Calculated properties

We ran r²SCAN on beta-Ag2Te and found that its centroid of the Ag-projected phonon DOS is 75 cm-1 and its centroid of the Te-projected phonon DOS is 94 cm-1.
When monoclinic SnCu2S2 in No. 6 is calculated with r²SCAN, the centroid of the Cu-projected phonon DOS is 103 cm-1, the centroid of the Sn-projected phonon DOS is 84 cm-1 and the centroid of the S-projected phonon DOS is 228 cm-1.
We ran r²SCAN+U on gamma-MnO2 in C2/m and found that its centroid of the Mn-projected phonon DOS is 340 cm-1 and its centroid of the O-projected phonon DOS is 501 cm-1.
We ran r²SCAN on hexagonal Cr3KSe3 in No. 176 and found that its centroid of the K-projected phonon DOS is 92 cm-1, its centroid of the Cr-projected phonon DOS is 195 cm-1 and its centroid of the Se-projected phonon DOS is 141 cm-1.
When orthorhombic MnBaF5 in No. 19 is calculated with r²SCAN+U, the centroid of the Ba-projected phonon DOS is 92 cm-1, the centroid of the Mn-projected phonon DOS is 308 cm-1 and the centroid of the F-projected phonon DOS is 275 cm-1.
When orthorhombic GeAsS in No. 52 is calculated with r²SCAN+rVV10, the centroid of the Ge-projected phonon DOS is 199 cm-1, the centroid of the As-projected phonon DOS is 170 cm-1 and the centroid of the S-projected phonon DOS is 244 cm-1.
When trigonal PdCaF6 in No. 163 is calculated with r²SCAN, the centroid of the Ca-projected phonon DOS is 215 cm-1, the centroid of the Pd-projected phonon DOS is 279 cm-1 and the centroid of the F-projected phonon DOS is 312 cm-1.
When BaPtSbO6 in P312 is calculated with r²SCAN, the phonon band centre is 345 cm-1, the Debye temperature from the mean lattice vibrational frequency is 661 K, the widest gap in the phonon density of states is 94 cm-1, the vibrational energy at 0 K is 64.1 meV atom⁻¹ and the constant-volume specific heat (Cv, 298 K) is 0.314 J g⁻¹ K⁻¹.
When monoclinic IrLaF7 in No. 14 is calculated with r²SCAN, the centroid of the La-projected phonon DOS is 143 cm-1, the centroid of the Ir-projected phonon DOS is 196 cm-1 and the centroid of the F-projected phonon DOS is 296 cm-1.
We ran r²SCAN on orthorhombic LiB13C2 in No. 74 and found that its centroid of the Li-projected phonon DOS is 233 cm-1, its centroid of the B-projected phonon DOS is 728 cm-1 and its centroid of the C-projected phonon DOS is 807 cm-1.
When monoclinic Cr2SrF6 in No. 12 is calculated with r²SCAN+U, the centroid of the Sr-projected phonon DOS is 134 cm-1, the centroid of the Cr-projected phonon DOS is 236 cm-1 and the centroid of the F-projected phonon DOS is 259 cm-1.
We ran r²SCAN on Ag6MgF12 in R-3 and found that its phonon band centre is 198 cm-1, its Debye temperature from the mean lattice vibrational frequency is 379 K, its widest gap in the phonon density of states is 26 cm-1, its vibrational energy at 0 K is 36.7 meV atom⁻¹ and its constant-volume specific heat (Cv, 298 K) is 0.480 J g⁻¹ K⁻¹.
When cubic LaBa2AsO6 in No. 225 is calculated with r²SCAN, the centroid of the Ba-projected phonon DOS is 95 cm-1, the centroid of the La-projected phonon DOS is 159 cm-1, the centroid of the As-projected phonon DOS is 304 cm-1 and the centroid of the O-projected phonon DOS is 388 cm-1.
We ran r²SCAN on beta-Ga2O3 and found that its centroid of the Ga-projected phonon DOS is 245 cm-1 and its centroid of the O-projected phonon DOS is 492 cm-1.
When trigonal CdMg4Se5 in No. 156 is calculated with r²SCAN+rVV10, the centroid of the Mg-projected phonon DOS is 248 cm-1, the centroid of the Cd-projected phonon DOS is 102 cm-1 and the centroid of the Se-projected phonon DOS is 137 cm-1.
When Cs3Fe2F9 in P63/mmc is calculated with r²SCAN+U, the centroid of the Cs-projected phonon DOS is 63 cm-1, the centroid of the Fe-projected phonon DOS is 272 cm-1 and the centroid of the F-projected phonon DOS is 264 cm-1.
When orthorhombic Sn2CuSr in No. 63 is calculated with r²SCAN, the centroid of the Sr-projected phonon DOS is 99 cm-1, the centroid of the Cu-projected phonon DOS is 126 cm-1 and the centroid of the Sn-projected phonon DOS is 108 cm-1.
We ran r²SCAN+U on hexagonal SnCrO2 in No. 194 and found that its phonon band centre is 322 cm-1, its Debye temperature from the mean lattice vibrational frequency is 618 K, its widest gap in the phonon density of states is 0 cm-1, its vibrational energy at 0 K is 59.9 meV atom⁻¹ and its constant-volume specific heat (Cv, 298 K) is 0.393 J g⁻¹ K⁻¹.
When monoclinic KCo(HCO2)3 in No. 15 is calculated with r²SCAN+U, the centroid of the K-projected phonon DOS is 129 cm-1, the centroid of the Co-projected phonon DOS is 197 cm-1, the centroid of the H-projected phonon DOS is 1600 cm-1, the centroid of the C-projected phonon DOS is 910 cm-1 and the centroid of the O-projected phonon DOS is 472 cm-1.
We ran r²SCAN on YMnSi in P4/nmm and found that its centroid of the Y-projected phonon DOS is 143 cm-1, its centroid of the Mn-projected phonon DOS is 184 cm-1 and its centroid of the Si-projected phonon DOS is 271 cm-1.
When monoclinic Ir3RuCa2Ba6O18 in No. 8 is calculated with r²SCAN, the phonon band centre is 290 cm-1, the Debye temperature from the mean lattice vibrational frequency is 557 K, the widest gap in the phonon density of states is 35 cm-1, the vibrational energy at 0 K is 54.0 meV atom⁻¹ and the constant-volume specific heat (Cv, 298 K) is 0.329 J g⁻¹ K⁻¹.
When monoclinic BaC2S2O6F6 in No. 15 is calculated with r²SCAN+rVV10, the centroid of the Ba-projected phonon DOS is 93 cm-1, the centroid of the C-projected phonon DOS is 965 cm-1, the centroid of the S-projected phonon DOS is 672 cm-1, the centroid of the O-projected phonon DOS is 499 cm-1 and the centroid of the F-projected phonon DOS is 375 cm-1.
We ran r²SCAN+rVV10 on NbS3-HP and found that its centroid of the Nb-projected phonon DOS is 208 cm-1 and its centroid of the S-projected phonon DOS is 277 cm-1.
When DyNiSb in F-43m is calculated with r²SCAN, the centroid of the Dy-projected phonon DOS is 120 cm-1, the centroid of the Ni-projected phonon DOS is 158 cm-1 and the centroid of the Sb-projected phonon DOS is 138 cm-1.